Computed values

| Formula | Symmetry | Theory | Result |
|---|---|---|---|
| YNbF6 | C2/m | r2SCAN | cell volume 476.2 Å³; number of formula units Z 4; volume per atom 14.88 Å³ |
| zirconium oxide | R-3m, no. 166 | HSE06+D3(BJ) | volume of the conventional unit cell (hexagonal axes, 18 atoms) 218.6 Å³ |
| ZrHfC | C2/m, no. 12 | r2SCAN | cell volume (Z = 4) 201.8 Å³; volume per atom 16.82 Å³ |
| Ru4MnTi2Sc | I41/amd, no. 141 | r2SCAN | unit cell volume 467.2 Å³; number of atoms in the cell 32 |